DFT results

At the r²SCAN level, trigonal AuSbTeO6 in P-31c shows an interband absorption onset energy of 0.42 eV, an absorptance averaged over the solar spectrum in the opaque limit of 86 %, a visible transmittance T_vis at a film thickness of 10 nm of 80 %, a bandwidth of hyperbolic dispersion of 0.00 eV and an average interband ε₂ between 800 and 2500 nm of 2.3.